First-principles data

formula & space group & theory & result \\
\hline
SeSn$_{2}$Te$_{5}$Ti & Cm, No. 8 & PBEsol+DMFT & electronic specific heat coefficient C$_{el}$/T 16.569 mJ/(mol K²) \\
Sn$_{3}$Ta$_{13}$ & Amm2, No. 38 & r2SCAN & hull distance 93 meV atom⁻¹; atomization energy per atom 7.07 eV per atom; Fermi-level density of states 0.71 per eV per atom; bare linear specific-heat coefficient γ$_{b}$ 26.9 mJ/(mol K²); crystal density 15.05 g/cm3; formation enthalpy with spin-orbit coupling -0.006 eV per atom \\